Q: What does r2SCAN+rVV10 give for TiSi2(010) (Cmcm) deposited on hexagonal CaAgAs(10-10) (remark: this method failed a lab check: work of separation)?
A: The work of separation is 2.15 J/m².

Task: estimate the r2SCAN result for Mg4Au2In5 [P2/m].
Answer: states at the Fermi level per eV per atom of its element (Au 5d) 0.046, states at the Fermi level per eV per atom of its element (In 5s) 0.096 and states at the Fermi level per eV per atom of its element (In 5p) 0.39

Task: estimate the r2SCAN result for Nb5Ga2Ge [I4/mcm].
Answer: field gradient Vzz (Ga) -4.23 ×10²¹ V/m², field gradient's asymmetry (Ga) 0.89, quadrupole coupling size (Ga) 17.5 MHz, highest NQR line (Ga) 9.82 MHz, field gradient Vzz (Ge) 2.84 ×10²¹ V/m² and field gradient's asymmetry (Ge) 0.00

Task: estimate the r2SCAN result for Hf3Mn4P4 [Immm].
Answer: net magnetic moment 0.00 μB per atom

Task: estimate the DD-RSH-CAM result for the S vacancy in CsSmSiS4 [P2_12_12_1] (4a site at (0.11, 0.25, 0.85)) (remark: 4f levels left out).
Answer: transition level above valence band (+2/+1) 1.96 eV, transition level below conduction band (+2/+1) 2.71 eV, transition level above valence band (+1/0) 2.06 eV and transition level below conduction band (+1/0) 2.61 eV

Q: What does r2SCAN+rVV10 give for ordered Rb1.5K1.5Bi [P3m1]?
A: The mean Bader basin volume (Rb) is 36.6 Å³, the mean Bader basin volume (K) is 29.3 Å³ and the mean Bader basin volume (Bi) is 88.2 Å³.

Q: What does r2SCAN give for Rh2Si on BeTe(001)?
A: The interface energy is 1.35 J/m².

Task: estimate the r2SCAN+rVV10 result for PNF2 [Cmc2_1].
Answer: highest phonon frequency 1482 cm-1, highest longitudinal phonon frequency at gamma 1482 cm-1, mean phonon frequency 509 cm-1, Debye temperature of the mean phonon frequency 976 K, widest phonon gap 298 cm-1 and zero point energy 94.6 meV/atom